First-principles data

DFT (PBEsol) run on In3GaN4 (space group P3m1) finished: unit cell volume = 115.7 Å³, number of atoms in the cell = 8
rVV10 run on chalcopyrite copper aluminium diselenide finished: unit cell volume = 362.6 Å³, number of atoms in the cell = 16, volume per atom = 22.66 Å³
DFT (PBEsol) run on MgZnSi (space group F-43m) finished: unit cell volume (Z = 4) = 210.5 Å³, volume per atom = 17.54 Å³
DFT (r2SCAN) run on CsK2NaV2O6F2 (space group P-3m1, no. 164) finished: unit cell volume = 240.9 Å³, number of atoms in the cell = 14
DFT (PBE) run on GaAlNSb (space group P3m1, no. 156) finished: unit cell volume = 145.4 Å³, number of atoms in the cell = 8
DFT (r2SCAN) run on Rb3PbCu2F9 (space group P-3m1, no. 164) finished: unit cell volume (15 atoms) = 237.4 Å³
DFT (PBEsol) run on Li3GdAs2 (space group P-3m1, no. 164) finished: unit cell volume = 103.3 Å³, number of formula units Z = 1
revPBE run on Zn2SSe (space group P3m1, no. 156) finished: unit cell volume (4 atoms) = 89.51 Å³
DFT (PBE) run on Na2ZnGe (space group Cmcm, no. 63) finished: unit cell volume = 379.8 Å³, number of formula units Z = 4, volume per atom = 23.73 Å³
PBE+D3(BJ) run on ZrSeTe (space group P3m1) finished: unit cell volume (9 atoms) = 238.6 Å³
hybrid DFT (HSE06) run on Cd4ZnO5 (space group Cmc21, no. 36) finished: unit cell volume = 610.8 Å³, number of atoms in the cell = 40
DFT (PBE) run on GeSiO4 (space group Ima2, no. 46) finished: unit cell volume (24 atoms) = 501.9 Å³
N12 run on CdHg3S2TeSe (space group Imm2, no. 44) finished: unit cell volume = 920.5 Å³, number of formula units Z = 4
DFT (r2SCAN) run on ScIn5Y2N8 (space group Pm, no. 6) finished: unit cell volume = 208.3 Å³, number of atoms in the cell = 16
MACE-MPA-0 (machine-learned potential) run on Ir3RuSe8 (space group R-3, no. 148) finished: unit cell volume (hexagonal axes) = 664.4 Å³, number of atoms in the cell = 36, volume per atom = 18.46 Å³
r2SCAN+rVV10 run on C3H2AgN3O2 (space group P21/c, no. 14) finished: unit cell volume = 484.4 Å³, number of atoms in the cell = 44, volume per atom = 11.01 Å³